DFT results

## tetragonal LaNiRhGaSn in P4/nmm, tetragonal
DFT-r2SCAN results
states at the Fermi level per eV per atom of its element (La 5d): 0.96
states at the Fermi level per eV per atom of its element (La 4f): 0.10
states at the Fermi level per eV per atom of its element (Ni 3d): 0.89
states at the Fermi level per eV per atom of its element (Rh 4d): 0.61
states at the Fermi level per eV per atom of its element (Ga 4s): 0.050
states at the Fermi level per eV per atom of its element (Ga 4p): 0.64

## Rh4Zn3Si in I4/mmm
DFT-r2SCAN results
states at the Fermi level per eV per atom of its element (Rh 4d): 0.40
states at the Fermi level per eV per atom of its element (Zn 3d): 0.014
states at the Fermi level per eV per atom of its element (Si 3p): 0.14

## tetragonal Sc4Ir3Zn in I4/mmm, tetragonal
DFT-r2SCAN results
states at the Fermi level per eV per atom of its element (Sc 3d): 0.35
states at the Fermi level per eV per atom of its element (Ir 5d): 0.19
states at the Fermi level per eV per atom of its element (Zn 3d): 0.016

## Ba3PtBi3 in C2/m
r2SCAN+rVV10 results
states at the Fermi level per eV per atom of its element (Ba 5d): 0.22
states at the Fermi level per eV per atom of its element (Pt 5d): 0.40
states at the Fermi level per eV per atom of its element (Bi 6s): 0.015
states at the Fermi level per eV per atom of its element (Bi 6p): 0.45

## rhombohedral CaZr4Se8 in R-3m, rhombohedral
r2SCAN+rVV10 results
states at the Fermi level per eV per atom of its element (Ca 3d): 0.14
states at the Fermi level per eV per atom of its element (Zr 4d): 0.87
states at the Fermi level per eV per atom of its element (Se 4p): 0.097

## triclinic Cu2V3W(PO4)6 in P1, triclinic
r2SCAN+U results
states at the Fermi level per eV per atom of its element (Cu 3d): 2.12
states at the Fermi level per eV per atom of its element (V 3d): 1.03
states at the Fermi level per eV per atom of its element (W 5d): 0.43
states at the Fermi level per eV per atom of its element (P 3p): 0.014
states at the Fermi level per eV per atom of its element (O 2p): 0.096

## trigonal Sc2Au3Zn in P-3m1, trigonal
DFT-r2SCAN results
states at the Fermi level per eV per atom of its element (Sc 3d): 0.81
states at the Fermi level per eV per atom of its element (Au 5d): 0.075
states at the Fermi level per eV per atom of its element (Zn 3d): 0.006

## Mg2Au3 in I4/mmm
DFT-r2SCAN results
states at the Fermi level per eV per atom of its element (Au 5d): 0.040